DFT results

Formula  Symmetry  Method  net spin moment [Bohr magnetons per atom]
KSnCl3  P212121  r²SCAN+rVV10  0.0